Calculated properties

Ag1 Ba1 S3 Y1 (Cmcm, No. 63) | DFT-r2SCAN | lowest optical phonon at the zone centre (negative if imaginary): 53.58 cm⁻¹ | mean linear thermal expansion coefficient at 300 K: 15.81 10⁻⁶/K | mean Grüneisen parameter at 300 K: 1.626 | heat capacity at constant pressure at 300 K: 144.18 J/(mol K) | entropy at 298.15 K: 216.36 J/(mol K)
Al1 Nb1 Ni1 (I4mm, No. 107) | DFT-r2SCAN | energy above hull: 51 meV/atom | cohesive energy: 5.34 eV/atom | states at Fermi level: 0.54 per eV per atom | unenhanced Sommerfeld coefficient: 3.78 mJ/(mol K²) | density: 7.05 g/cm³
S6 Sn3 Tl2 (C2/m, No. 12) | r²SCAN+rVV10 | energy above hull: 65 meV/atom | cohesive energy: 3.51 eV/atom | states at Fermi level: 0.52 per eV per atom | unenhanced Sommerfeld coefficient: 13.5 mJ/(mol K²) | density: 5.62 g/cm³ | formation energy with spin-orbit coupling: -0.426 eV/atom
La2NiPtP2 (P-6m2) | DFT-r2SCAN | energy above hull: 17 meV/atom | cohesive energy: 5.56 eV/atom | states at Fermi level: 0.33 per eV per atom | unenhanced Sommerfeld coefficient: 4.68 mJ/(mol K²) | density: 8.10 g/cm³ | formation energy with spin-orbit coupling: -1.392 eV/atom
PbMgOsO6 (P312) | DFT-r2SCAN | energy above hull: 27 meV/atom | cohesive energy: 4.79 eV/atom | states at Fermi level: 0.07 per eV per atom | unenhanced Sommerfeld coefficient: 1.35 mJ/(mol K²) | density: 7.28 g/cm³ | formation energy with spin-orbit coupling: -1.450 eV/atom
Mg8 Ni1 Zn2 (C2/m, No. 12) | DFT-r2SCAN | energy above hull: 66 meV/atom | cohesive energy: 1.97 eV/atom | states at Fermi level: 0.32 per eV per atom | unenhanced Sommerfeld coefficient: 8.1 mJ/(mol K²) | density: 3.04 g/cm³
CaRhPdGe2 (I-4m2) | DFT-r2SCAN | energy above hull: 31 meV/atom | cohesive energy: 4.64 eV/atom | states at Fermi level: 0.53 per eV per atom | unenhanced Sommerfeld coefficient: 6.20 mJ/(mol K²) | density: 7.21 g/cm³
TaIrSi (F-43m) | DFT-r2SCAN | vibrational entropy (50 K): 6.0 J/(mol K) | vibrational entropy (100 K): 23.7 J/(mol K) | vibrational entropy (200 K): 58.8 J/(mol K) | vibrational entropy (298 K): 84.9 J/(mol K) | vibrational entropy (600 K): 134.4 J/(mol K) | vibrational entropy (1000 K): 172.2 J/(mol K)
Ca1 Ge1 Ni2 Sb1 (I4mm, No. 107) | r²SCAN+DMFT at 600 K with a fixed double counting | magnetic ions' share of the states at the poorer edge of the gap by DMFT, taken as 0 if there is no gap or a wide band sets it: 0.00 % | electronic heat capacity coefficient by DMFT: 8.20 mJ/(mol K²)
Co1 Ru2 (P-6m2, No. 187) | PBEsol+DMFT | electronic heat capacity coefficient γ: 16.800 mJ/(mol K²)
Cu2 Ti1 (Cmcm, No. 63) | PBEsol+DMFT | electronic heat capacity coefficient γ: 4.314 mJ/(mol K²)
Fe0.86Hf0.08C0.06 metallic glass | DFT-r2SCAN (remark: a learned potential made the glass) | vibrational entropy at 300 K: 3.56 k_B per atom | zero-point energy: 38.3 meV/atom
CoGa phase | DFT-r2SCAN | volume change on forming from the elements: -22.3 % | heat of formation: -35.4 kJ/mol | energy above competing phases: -10.4 kJ/mol | Young's modulus: 153 GPa | bulk modulus: 185 GPa | shear modulus: 56 GPa
K2 Ni1 O2 (I4/mmm, No. 139) | r²SCAN+U | isochoric heat capacity (50 K): 35.0 J/(mol K) | isochoric heat capacity (100 K): 74.0 J/(mol K) | isochoric heat capacity (200 K): 99.0 J/(mol K) | isochoric heat capacity (298 K): 108.5 J/(mol K) | isochoric heat capacity (600 K): 119.5 J/(mol K) | isochoric heat capacity (1000 K): 122.5 J/(mol K)
Al1 Ba3 (Cmcm, No. 63) | DFT-r2SCAN | energy above hull: 61 meV/atom | cohesive energy: 2.50 eV/atom | states at Fermi level: 0.70 per eV per atom | unenhanced Sommerfeld coefficient: 6.56 mJ/(mol K²) | density: 3.56 g/cm³
Tl3GaCr2Te6 (C2/m) | r²SCAN+rVV10 | energy above hull: 59 meV/atom | cohesive energy: 3.09 eV/atom | states at Fermi level: 0.22 per eV per atom | unenhanced Sommerfeld coefficient: 6.4 mJ/(mol K²) | density: 7.59 g/cm³ | formation energy with spin-orbit coupling: -0.348 eV/atom
Ca1 Co2 Sb1 Si1 (I4mm, No. 107) | PBEsol+DMFT | electronic heat capacity coefficient γ: 11.610 mJ/(mol K²)
Al2 Pd1 (P-62m, No. 189) | PBEsol+DMFT | electronic heat capacity coefficient γ: 2.205 mJ/(mol K²)
Ag2 Au1 Ge1 Te4 (I-42m, No. 121) | r²SCAN+rVV10 | energy above hull: 57 meV/atom | cohesive energy: 3.05 eV/atom | states at Fermi level: 0.48 per eV per atom | unenhanced Sommerfeld coefficient: 9.12 mJ/(mol K²) | density: 6.85 g/cm³ | formation energy with spin-orbit coupling: -0.017 eV/atom
Ag2Co2F7 (I41/amd) | r²SCAN+U | energy above hull: 0.0 meV/atom | states at Fermi level: 0.50 per eV per atom | unenhanced Sommerfeld coefficient: 12.9 mJ/(mol K²) | density: 5.45 g/cm³
Ga3 Ge2 La3 Zn1 (P-62m, No. 189) | DFT-r2SCAN | energy above hull: 152 meV/atom | cohesive energy: 3.96 eV/atom | states at Fermi level: 0.27 per eV per atom | unenhanced Sommerfeld coefficient: 5.67 mJ/(mol K²) | density: 6.72 g/cm³
Ag1 C1 Ca3 (P-1, No. 2) | DFT-r2SCAN | energy above hull: 102 meV/atom | cohesive energy: 3.48 eV/atom | states at Fermi level: 0.69 per eV per atom | unenhanced Sommerfeld coefficient: 8.10 mJ/(mol K²) | density: 2.87 g/cm³
ScRhAu2 (I-4m2) | DFT-r2SCAN | energy above hull: 55 meV/atom | cohesive energy: 4.75 eV/atom | states at Fermi level: 0.41 per eV per atom | unenhanced Sommerfeld coefficient: 3.88 mJ/(mol K²) | density: 13.44 g/cm³ | formation energy with spin-orbit coupling: -0.688 eV/atom
Co2 N1 (Pnnm, No. 58), biaxially strained by +2.4% in the (001) plane | PBEsol+DMFT | electronic heat capacity coefficient γ: 15.954 mJ/(mol K²)